Calculated properties

DFT (r2SCAN) gives Ti3IrRh2 (space group P4/mmm) a unit cell volume of 88.57 Å³, a number of atoms in the cell of 6 and a volume per atom of 14.76 Å³.
SevenNet-l3i5+D3(BJ) (machine-learned potential) predicts that InGa3Al4N8 (space group P1) has a unit cell volume of 182.4 Å³ and a number of formula units Z of 1.
HSEsol gives MgHgZn2Se4 (space group I-42m) a unit cell volume (16 atoms) of 393.6 Å³ and a volume per atom of 24.60 Å³.
DFT (r2SCAN) predicts that Cs2IBr (space group P4/mmm) has a unit cell volume of 218.3 Å³, a number of formula units Z of 1 and a volume per atom of 54.57 Å³.
DFT (r2SCAN) gives HfZr3Nb8 (space group R3m) a unit cell volume (hexagonal axes) of 722.5 Å³ and a number of atoms in the cell of 36.
r2SCAN+rVV10 predicts that Lu2Zr3S9 (space group R-3m) has a unit cell volume (hexagonal axes) of 1967 Å³ and a number of formula units Z of 6.
DFT (r2SCAN) predicts that MnGaGe (space group P4/nmm) has a unit cell volume of 97.32 Å³ and a number of atoms in the cell of 6.
DFT (r2SCAN) gives TiCoCuAl (space group F-43m) a unit cell volume (Z = 4) of 203.2 Å³ and a volume per atom of 12.70 Å³.
MACE-MPA-0 (machine-learned potential) gives Mg3CdO4 (space group C2/m) a unit cell volume of 170.8 Å³ and a number of atoms in the cell of 16.
PET-OMat-S (machine-learned potential) predicts that In3GaAs4 (space group P-4m2) has a unit cell volume (8 atoms) of 225.2 Å³ and a volume per atom of 28.15 Å³.
DFT (r2SCAN) predicts that YFeSi2 (space group Cmcm) has a unit cell volume of 268.2 Å³, a number of atoms in the cell of 16 and a volume per atom of 16.76 Å³.
r2SCAN+rVV10 predicts that AgIn5Te8 (space group P-42m) has a unit cell volume of 488.9 Å³ and a number of formula units Z of 1.
PET-MAD-S 1.6 (machine-learned potential) predicts that Cd2Zn2S3Se (space group Amm2) has a unit cell volume of 369.5 Å³ and a number of atoms in the cell of 16.
optB86b-vdW predicts that L12 TiPt3 (space group Pm-3m) has a unit cell volume (Z = 1) of 60.53 Å³ and a volume per atom of 15.13 Å³.
r2SCAN+rVV10 predicts that SrMg6Al2 (space group R-3m) has a unit cell volume (hexagonal axes, 27 atoms) of 691.7 Å³.
DFT (r2SCAN) predicts that La2Ni2O5 (space group C2/c) has a unit cell volume (Z = 4) of 453.2 Å³ and a volume per atom of 12.59 Å³.
DFT (PBEsol) predicts that Mg3Fe3As4 (space group P-43m) (remark: not the ground state) has a unit cell volume (10 atoms) of 180.9 Å³.
hybrid DFT (HSE06) gives BiB2O4F (space group P3_2) a unit cell volume (Z = 3) of 255.4 Å³.
DFT (r2SCAN) gives HfNbTe4 (space group P2/m) a unit cell volume of 182.5 Å³ and a number of formula units Z of 1.
BEEF-vdW gives Li2BaTiO4 (space group I-42m) a unit cell volume of 219.2 Å³, a number of formula units Z of 2 and a volume per atom of 13.70 Å³.
DFT (r2SCAN) predicts that Cd4SiGe3P4As4 (space group P1) has a unit cell volume of 376.0 Å³ and a number of formula units Z of 1.
DFT (r2SCAN) gives Cd2Hg2SeS2Te (space group Pm) a unit cell volume (8 atoms) of 230.3 Å³.
PBE+U gives TlMnO2F2 (space group C2/c) a unit cell volume of 365.5 Å³ and a number of formula units Z of 4.
DFT (r2SCAN) predicts that Sn2Te3 (space group P1) has a unit cell volume (Z = 2) of 345.6 Å³.
SevenNet-l3i5 (machine-learned potential) predicts that HfNbN2 (space group P-6m2) has a unit cell volume (Z = 1) of 45.62 Å³.
EAM (force field) gives Pd3Ag2 (space group P4/mmm) a unit cell volume of 155.2 Å³, a number of formula units Z of 2 and a volume per atom of 15.52 Å³.
PET-MAD-S 1.6 (machine-learned potential) predicts that MoZn (space group P21/m) has a unit cell volume of 58.98 Å³ and a number of atoms in the cell of 4.
PET-OMat-S (machine-learned potential) gives RuCoPtNi (space group Pmmm) a unit cell volume (4 atoms) of 51.48 Å³.
vdW-DF2 gives ZnPS3 (space group R-3) a unit cell volume (hexagonal axes) of 660.0 Å³, a number of atoms in the cell of 30 and a volume per atom of 22.00 Å³.
DFT (r2SCAN) predicts that FeB-type HfSi has a unit cell volume of 135.1 Å³ and a number of formula units Z of 4.
DFT (r2SCAN) gives WMoRuCo (space group Pmm2) a unit cell volume (4 atoms) of 55.16 Å³ and a volume per atom of 13.79 Å³.
DFT (r2SCAN) predicts that CsAuO2 (space group C2/m) has a unit cell volume of 166.1 Å³, a number of formula units Z of 2 and a volume per atom of 20.76 Å³.